Simulation summary

Within Tersoff (force field), SiC₂ (silicon dicarbide) in P3̄m1, trigonal is found to have a unit cell volume of 56.31 Å³ and a number of atoms in the cell of 6.